Calculated properties

With DFT (PBE), we obtain for half-Heusler NiSiTi a unit cell volume (Z = 4) of 173.5 Å³.
With DFT (r2SCAN), we obtain for BaCuSi in P4/nmm a cell volume (Z = 2) of 172.0 Å³.
With DFT (r2SCAN), we obtain for orthorhombic Ca₃S₂SrTe₂ in #65 a conventional cell volume (16 atoms) of 467.0 Å³.
With DFT (PBE), we obtain for monoclinic Ag₄CuNiSn₂ in #6 a unit-cell volume (Z = 1) of 140.4 Å³.
Calculations on orthorhombic Au₄Ca₃Mg₄ in #71 with DFT (r2SCAN) yield a volume of the conventional unit cell of 503.1 Å³ and a number of atoms in the cell of 22.
With hybrid DFT (HSE06), we obtain for tetragonal Br₄K₂Te in #139 a volume of the unit cell (14 atoms) of 527.6 Å³.
With hybrid DFT (HSE06), we obtain for rhombohedral Ba₂O₈Re₂Sr in #166 (remark: not the ground state) a cell volume (hexagonal axes, Z = 3) of 654.8 Å³ and a volume per atom of 16.79 Å³.
Calculations on tetragonal Al₂Ir₂MnPdTi₂ in #115 with DFT (PBEsol) yield a volume of the conventional unit cell of 109.6 Å³ and a number of atoms in the cell of 8.